With r²SCAN, we obtain for Nb5B2S2 [Cmce] an absorptive part of the interband relative permittivity at 3 eV of 18 and an absorptive part of the interband relative permittivity at 5 eV of 11.
Calculations on p-type conduction in ZnSr2TeO6 [C2/m] with HSE06 with spin–orbit coupling yield a maximum power factor divided by relaxation time at 300 K of 26 ×10¹⁰ W/(m K² s), a maximum power factor divided by relaxation time at 600 K of 47 ×10¹⁰ W/(m K² s) and a maximum power factor divided by relaxation time at 900 K of 53 ×10¹⁰ W/(m K² s).
Calculations on C2H10Cl4CuN2 [P21/c] with r2SCAN+rVV10 shifted to the HSE06 gap yield a refractive index at 589 nm in a direction 27° from the a axis of 1.87, a refractive index at 589 nm for light polarized along b of 1.92 and a n(589 nm) at 25° from c of 1.93.
With AM05, we obtain for Al3Au2Sr [P6/mmm] a theoretical VBM–CBM gap of 0.00 eV.
With GLLB-SC, we obtain for SrSnS2 [R-3m] a CBM effective mass of 0.33 m₀.
With GGA-PBEsol, we obtain for Ba3SSe2 [P-3m1] an elastic stiffness constant C13 of 31.48 GPa, an elastic stiffness constant C33 of 63.95 GPa, an elastic stiffness constant C44 of 32.84 GPa, a ν (Hill average) of 0.263, a polycrystalline P-wave velocity of 3.893 km s⁻¹ and a speed of sound (shear waves, polycrystal) of 2.207 km s⁻¹.
With r²SCAN, we obtain for a Ge–Hf defect pair (Ge_Si–Hf_Si) in beta-Si3N4 a metastable acceptor ionization energy (0/-1) of 4.04 eV and a metastable ε(-1/-2) − E_v of 3.33 eV.
Calculations on Mn3P [I-4] (under uniaxial strain of -0.8% in the [001] direction) with PBEsol+DMFT yield a maximum long-time d-shell magnetic moment in the paramagnetic phase of 0.780 μ_B, a largest unscreened (instantaneous) d-shell local moment of 2.154 μ_B and a m*/m_band of 1.818.
Calculations on BaTa(BF4)F6 [P2/c] with r²SCAN yield a distance between the nearest boron and fluorine atoms of 1.39 angstrom, a distance between the nearest tantalum and fluorine atoms of 1.86 angstrom and a distance between the nearest barium and fluorine atoms of 2.65 angstrom.
With HSE06 with spin–orbit coupling, we obtain for BiTeSe [C2/m] an intrinsic conductivity per unit relaxation time (σ/τ) along the best-conducting principal axis at T = 300 K of 0.0041 ×10¹⁸ per Ω m s, an intrinsic conductivity per unit relaxation time (σ/τ) along the best-conducting principal axis at T = 600 K of 0.34 ×10¹⁸ per Ω m s, an intrinsic conductivity per unit relaxation time (σ/τ) along the best-conducting principal axis at T = 900 K of 2.0 ×10¹⁸ per Ω m s, an undoped σ/τ along the second-best conducting axis at 300 K of 0.0024 ×10¹⁸ per Ω m s, an undoped σ/τ along the second-best conducting axis at 600 K of 0.23 ×10¹⁸ per Ω m s and an undoped σ/τ along the second-best conducting axis at 900 K of 1.4 ×10¹⁸ per Ω m s.
Calculations on SrAg3Mn4O12 [Im-3] with r2SCAN+U yield a cell volume per atom of 10.6 Å³/atom.
With HSE, we obtain for KCN3 [P1] a formation energy per atom of -0.15 eV/atom.
Calculations on K2AsS3 [C2/m] with r²SCAN yield a cell volume per atom of 30.9 Å³/atom.
With r²SCAN, we obtain for Al2PbO4 [Ama2] a CBM effective mass of 1.00 m₀.
Calculations on cubic ScPt3(110) deposited on zircon-type CaCrO4(101) with r2SCAN+rVV10 with HSE06 band edges (remark: this method failed a lab check: a barrier's change between two metals on one substrate) yield a Schottky barrier Φ_n of 0.239 eV and a Schottky barrier Φ_p of 3.32 eV.
With HSE, we obtain for In3ZrHf2Mg6 [C2/m] (8 GPa) a theoretical VBM–CBM gap of 0.00 eV.
With r²SCAN, we obtain for Ga3Y4Mg [P4/mmm] a basal-plane resistivity due to electron-phonon scattering at 300 K of 36.88 μΩ·cm, a phonon-limited resistivity along the c axis at 300 K of 34.47 μΩ·cm, a λ_e-ph of 0.351 and a mean free path l_e of conduction electrons at 300 K of 6.388 nm.
Calculations on CeCaTlBr6 [P-31c] with r2SCAN+U yield a bromine 4p occupation number per atom of 5.5 and an occupied Br 4p band center relative to the valence band maximum of -2.29 eV.
With r²SCAN, we obtain for Zn2BaF6 [C2/m] a formation energy per atom of -3.09 eV/atom.
With HSE06+D3(BJ), we obtain for a substitutional P impurity at the Se site (P_Se) (3-fold site) in Se2Cl [C2/m] (sublattice concentration 1/24) (remark: doubtful: it includes the strain energy of another functional's geometry) a ΔE_sub of 0.32 eV.
With r2SCAN+SOC, we obtain for TiBaP2 [R-3m] (keeping the BaZrP2 lattice) an average DOS within approximately ±0.2 eV of the Fermi level of 0.209 states/eV per atom and an average Fermi velocity of 4.267 10⁵ m/s.
Calculations on cubic double perovskite TaAlSr2O6 with LDA yield a lowest optical phonon frequency at Γ (imaginary shown as negative) of -63.33 cm^-1.
With HSE, we obtain for an interstitial Ru atom (Ru_i) in ZrO2 glass (arithmetic mean over sites) (remark: this method missed its lab check; a learned potential made the glass) a vertical transition level (+1 → 0) relative to the valence band maximum of 4.56 eV, an E_C − E_t, vertical transition +1 → 0 of 0.60 eV, a vertical transition level (0 → +1) relative to the valence band maximum of 2.51 eV and an E_C − E_t, vertical transition 0 → +1 of 2.69 eV.
Calculations on SnPt2Ir [P4/mmm] with PET-OMat-S (machine-learned potential) yield a lowest optical phonon frequency at Γ (imaginary shown as negative) of 87.22 cm^-1.
With r²SCAN, we obtain for Zn4Zr3Hf [P4/mmm] a ρλ figure of merit along the worst transport axis of 64.3 ×10⁻¹⁶ Ω m².
With r²SCAN, we obtain for Zr4NS [I4_1md] a distance between the nearest zirconium and nitrogen atoms of 2.28 angstrom and a distance between the nearest zirconium and sulfur atoms of 2.45 angstrom.
With HSE, we obtain for TmPtSb [F-43m] (remark: 4f levels left out) a theoretical VBM–CBM gap of 0.61 eV.
With r2SCAN shifted to the HSE06 gap, we obtain for NpRbSbO6 [Imma] a refractive index along the a axis at 589 nm of 2.03, a refractive index at 589 nm for light polarized along b of 2.06 and a real part of the refractive index for E ∥ c at 589 nm of 2.02.
Calculations on CrY2SbO7 [Imma] with r2SCAN+U yield a root mean square displacement (RMSD) of Sb along the crystallographic a axis at 298 K of 0.048 angstrom, an rms displacement u_rms of Sb along [010] at T = 298 K of 0.047 angstrom, a root-mean-square displacement of antimony along the c axis at 298 K of 0.049 angstrom, a root mean square displacement (RMSD) of O along the crystallographic a axis at 298 K of 0.071 angstrom, an rms displacement u_rms of O along [010] at T = 298 K of 0.072 angstrom and a root-mean-square displacement of oxygen along the c axis at 298 K of 0.071 angstrom.
With r²SCAN, we obtain for Pd20Y3Ge6 [Fm-3m] a cell volume per atom of 16.4 Å³/atom.
With r2SCAN+rVV10, we obtain for a randomly substituted solid solution of CuGa(Te1−xSex)2 (x = 0.104) [I-42d] an average Cu–Te nearest-neighbor distance of 2.55 angstrom, an average Cu–Se nearest-neighbor distance of 2.42 angstrom, an average Ga–Te nearest-neighbor distance of 2.63 angstrom and an average Ga–Se nearest-neighbor distance of 2.47 angstrom.
Calculations on Pmmn RuB2(001) on Pm-3m BaZrO3(100) with r2SCAN+rVV10 yield a shortest nearest-neighbor distance across the interface of 2.11 angstrom and an interface dipole of 0.07 eV.